At the r2SCAN+rVV10 level, Fe3Fr2S4 (Ibam, orthorhombic) shows an energy of formation of -0.93 eV per atom.
According to r2SCAN+SOC, the TaZn3(0001) surface (P63/mmc, hexagonal) (t_film = 20.0 Å) has a surface energy of 1.91 J/m².
According to PBEsol, C2NSc6 (C2/m, monoclinic) (keeping the Y6C2N lattice) has a density of states within about 0.2 eV of the Fermi level of 1.234 states/eV per atom.
At the r2SCANh level, Cu2Se4SiSn (P3121, trigonal) (remark: without LO-TO splitting) shows a top optical phonon of 426 cm⁻¹.
At the r²SCAN level, Sr2Zn3Ga (Cm) shows an elastic constant (C44) of 25.7 GPa, an elastic constant (C55) of 17.2 GPa, an elastic constant (C66) of 27.8 GPa, an elastic constant (C15) of 2.2 GPa, an elastic constant (C25) of 9.3 GPa and an elastic constant (C35) of -0.9 GPa.
At the r2SCAN+U level, MgMn3O(PO4)3 (P21/m) shows a field gradient Vzz (Mg) of -1.49 ×10²¹ V/m², a field gradient's asymmetry (Mg) of 0.71, a quadrupole coupling size (Mg) of 7.16 MHz and a highest NQR line (Mg) of 1.99 MHz.
According to r2SCAN+rVV10, cubic Ag2O (100) with a tetragonal Y2Ge2O7 (001) overlayer has a shortest distance across of 2.11 Å.
According to the study of a defect (r2SCAN+rVV10, against HSE06's band edges, with one trapped carrier's self-interaction removed), silver on the magnesium site (AgMg) in MgTe5Zn4 (P3m1, trigonal) has a defect's formation energy in mid-gap, under the growth that favours it of -0.02 eV.